r2SCAN with spin–orbit coupling gives Th2N2S (P-3m1) a undoped carriers of each sign (900 K) of 5e+15 per cm³.

r2SCAN+rVV10 predicts that Ba3Ge2As4 (No. 15) has an electrons per atom (filled shells, Ba 5p) of 6.0, a band centre from the valence band top (filled shells, Ba 5p) of -13.24 eV, an electrons per atom (filled shells, Ge 4s) of 1.4, a band centre from the valence band top (filled shells, Ge 4s) of -8.91 eV, an electrons per atom (filled shells, Ge 4p) of 2.5 and an electrons per atom (filled shells, As 4s) of 1.7.

r2SCAN+rVV10 predicts that RbHgI (P4/nmm) has an energy above hull of 102 meV/atom, a cohesive energy of 2.05 eV/atom, a density of 5.62 g/cm³ and a formation energy with spin-orbit coupling of -1.005 eV/atom.

r2SCAN predicts that the Y-Co-Al compound Y2Co3Al9 (No. 15) has a mean Bader basin volume (Y) of 15.1 Å³, a mean Bader basin volume (Co) of 27.1 Å³ and a mean Bader basin volume (Al) of 11.8 Å³.